Computed values

At the HSE06 level, a Ba dopant on a Cs site (Ba_Cs) in Br2 Cl4 Cs2 Mo1 (No. 139) (1 in 8) shows a total spin magnetic moment of the cell of 9 Bohr magnetons.